First-principles data

Q: What does r2SCAN meta-GGA give for V2Ge2N in P63/mmc?
A: The total spin moment is 0.00 μB per formula unit.